{"compound": "Cd4SnS5", "space_group": "R-3m", "method": "DFT-LDA", "cell volume V (hexagonal axes) [Å³]": 604.8, "number of formula units Z": 3, "volume per atom [Å³]": 20.16}
{"compound": "Ga4AlPSb4", "space_group": "R3m", "method": "r²SCAN", "unit cell volume (hexagonal axes, 30 atoms) [Å³]": 816.7}
{"compound": "orthorhombic GeHgPb₂Te₄", "space_group": "Cmmm", "method": "DFT-LDA", "cell volume (16 atoms) [Å³]": 473.7}
{"compound": "monoclinic C₂TaTiVW", "space_group": "Pm", "method": "r²SCAN", "cell volume [Å³]": 149.9, "number of atoms in the cell": 12}
{"compound": "Rb2Sr(TeO3)2", "space_group": "R-3m", "method": "r2SCAN+rVV10", "cell volume V (hexagonal axes) [Å³]": 664.0, "number of atoms in the cell": 33}
{"compound": "Heusler MnNi2Sn", "space_group": "Fm-3m", "method": "DFT-LDA", "conventional cell volume [Å³]": 205.0, "number of atoms in the cell": 16}
{"compound": "monoclinic S₅SiSr₂Zn", "space_group": "P2₁/c", "method": "r²SCAN", "cell volume V (Z = 8) [Å³]": 1673}
{"compound": "rhombohedral F₃O₃Rb₃Te", "space_group": "R3", "method": "MS0", "volume of the conventional unit cell (hexagonal axes, 30 atoms) [Å³]": 582.8}
{"compound": "RbAuBr3", "space_group": "C2/m", "method": "r2SCAN+rVV10", "unit-cell volume [Å³]": 650.8, "number of atoms in the cell": 20}
{"compound": "tetragonal MoNb₅Pt₂", "space_group": "P-4m2", "method": "SevenNet-0 (machine-learned potential)", "volume of the unit cell [Å³]": 138.7, "number of formula units Z": 1, "volume per atom [Å³]": 17.33}
{"compound": "monoclinic CoFe₉PdPt", "space_group": "Pm", "method": "EAM (force field)", "conventional cell volume [Å³]": 141.3, "number of atoms in the cell": 12}
{"compound": "TaWSi2As2", "space_group": "P4mm", "method": "PET-OMAD-S (machine-learned potential)", "cell volume [Å³]": 92.78, "number of formula units Z": 1, "volume per atom [Å³]": 15.46}